Computed values

Q: What does DFT (r2SCAN) give for an Ag5AuZn6(100) slab (space group No. 12) (20.3 Å film)?
A: The theoretical bandgap energy is 0.00 eV.

Q: What does hybrid DFT (HSE06) give for Ag2GeTe3 (space group No. 44)?
A: The theoretical bandgap energy is 0.00 eV.
Measurements on Ag2GeTe3 (phase not stated) find a band gap of 0.25 eV (thermal gap, transport).